Rh2FeAl (#139) by r2SCAN → unit cell volume (Z = 2) 106.6 Å³, volume per atom 13.33 Å³
Ge2Si7C (#44) by MACE-MPA-0 (machine-learned potential) → cell volume V 373.9 Å³, number of atoms in the cell 20